YPtCuGa2 in P4/nmm
functional: r2SCAN
N(EF): 0.56 per eV per atom

junction between CaHfO₃ and Ag₀.₅K₀.₅SbO₃ on SrTiO₃(001)
functional: a dielectric-dependent hybrid with spin–orbit coupling
valence band offset Ev(first layer) − Ev(second layer): -0.729 eV
computed band gap of the first layer: 6.712 eV
computed band gap of the second layer: 1.165 eV